Calculated properties

According to r²SCAN, monoclinic Ca4Ge5Si2 (P2/m) has a reflection dip wavelength λ_dip of 630 nm and a reflectance at the dip minimum of 45 %.

At the r²SCAN level, tetragonal Sr2ScO3Cl (P4/nmm) shows an atomic volume of 16.8 Å3/atom.